Formula & Space group & Method & Remark & Heat of formation [eV atom⁻¹] \\
\hline
CaCu₂O₄ & I4₁/a & r²SCAN+U & - & -1.48 \\
TbNi2Si2 & I4/mmm & r2SCAN & - & -0.88 \\
(NO2)BiF6 & Cmmm & r²SCAN+rVV10 & - & -1.49 \\
BiPd₄Sn & F-43m & HSE06 & - & -0.22 \\
AlC₂STa₄ & P-6m2 & r2SCAN & - & -0.67 \\
AlBZr₃ & Pm-3m & PET-OMat-S (machine-learned potential) & - & -0.37 \\
Al₃Au₂HfIrZr₂ & Amm2 & r2SCAN & - & -0.85 \\
ZnMnTi2O6 & R3 & r2SCAN & - & -2.74 \\
AuPd₃Sb₆Sn₂ & R-3 & r2SCAN & - & -0.24 \\
IrO₆RhSn & P4₂nm & r2SCAN & - & -1.21 \\
C₃Cr₅Mg₂ & I4/mmm & r2SCAN & - & 0.17 \\
CMoV & P31m & r2SCAN & - & -0.41 \\
O₄SeZr & P2₁2₁2₁ & r²SCAN+D4 & - & -2.26 \\
WMoS2Te2 & P-3m1 & BEEF-vdW & doubtful: it includes the strain energy of another functional's geometry & -0.44 \\
K5NaO2Se & P4/mmm & r²SCAN+rVV10 & - & -1.22 \\
S₄Sn₂U & Pbam & r²SCAN+rVV10 & - & -1.01 \\
Cl₆CuRb₂V & P-3m1 & r2SCAN & - & -1.71 \\
GaHf₄Si₃Ta₄ & P2 & r2SCAN & - & -0.62 \\
Ru₃V & P6₃/mmc & BLYP & doubtful: it includes the strain energy of another functional's geometry & -0.10 \\
Co₅Ga₃ & Cmmm & r2SCAN & - & -0.17 \\
CoRu₃Sc₂ & R-3m & BEEF-vdW & doubtful: it includes the strain energy of another functional's geometry & -0.34 \\
AlPtTa₆ & Pm-3 & r2SCAN & - & -0.33 \\
LiNiO₄P & Cmcm & r²SCAN+U & - & -2.26 \\
GaGeP & P3m1 & r2SCAN & - & -0.31 \\